{"compound": "AlB2N3", "space_group": "Imm2, no. 44", "method": "hybrid DFT (HSE06)", "cell volume (Z = 2) [Å³]": 86.16}
{"compound": "Pb5Sn5Se9S", "space_group": "P4/m, no. 83", "method": "vdW-DF3-opt2", "cell volume [Å³]": 560.0, "number of formula units Z": 1, "volume per atom [Å³]": 28.00}
{"compound": "In2Al5As5Sb2", "space_group": "R3m, no. 160", "method": "PET-OMAD-S (machine-learned potential)", "cell volume (hexagonal axes) [Å³]": 1087, "number of formula units Z": 3}
{"compound": "LuCu6In6", "space_group": "Immm, no. 71", "method": "DFT (r2SCAN)", "cell volume (26 atoms) [Å³]": 448.2, "volume per atom [Å³]": 17.24}
{"compound": "Li2PtAl", "space_group": "F-43m, no. 216", "method": "DFT (r2SCAN)", "cell volume [Å³]": 219.4, "number of formula units Z": 4, "volume per atom [Å³]": 13.71}
{"compound": "ordered Hf0.5Zr0.5SiO4", "space_group": "Pm, no. 6", "method": "DFT (r2SCAN)", "cell volume (12 atoms) [Å³]": 128.3, "volume per atom [Å³]": 10.69}
{"compound": "anticotunnite sodium sulfide", "method": "PET-OMat-S (machine-learned potential)", "cell volume [Å³]": 261.1, "number of formula units Z": 4}
{"compound": "CdAg2I4", "space_group": "I-42m, no. 121", "method": "hybrid DFT (HSE06)", "cell volume [Å³]": 558.4, "number of atoms in the cell": 14}
{"compound": "Zn3InPAs2", "space_group": "P-6m2, no. 187", "method": "DFT (r2SCAN)", "cell volume [Å³]": 145.4, "number of formula units Z": 1}
{"compound": "BaAu4Bi4", "space_group": "P42/nmc, no. 137", "method": "r²SCAN+rVV10", "cell volume [Å³]": 501.3, "number of formula units Z": 2}
{"compound": "MgScPtAu", "space_group": "F-43m", "method": "DFT (r2SCAN)", "cell volume (16 atoms) [Å³]": 280.0}
{"compound": "NaBa2Ge2", "space_group": "P4/mbm, no. 127", "method": "DFT (r2SCAN)", "cell volume [Å³]": 348.6, "number of formula units Z": 2, "volume per atom [Å³]": 34.86}
{"compound": "YAlO3", "space_group": "I4/mcm", "method": "DFT (PBEsol)", "cell volume [Å³]": 199.8, "number of formula units Z": 4}
{"compound": "Ag4Au2TaNbSe3S5", "space_group": "Pm, no. 6", "method": "r²SCAN+SOC", "cell volume [Å³]": 444.7, "number of formula units Z": 1, "volume per atom [Å³]": 27.79}
{"compound": "Gd2HfO5", "space_group": "Pnma", "method": "DFT (r2SCAN)", "cell volume (32 atoms) [Å³]": 470.7, "volume per atom [Å³]": 14.71}
{"compound": "C7H5NS5", "space_group": "P-1, no. 2", "method": "rVV10", "cell volume (36 atoms) [Å³]": 493.9}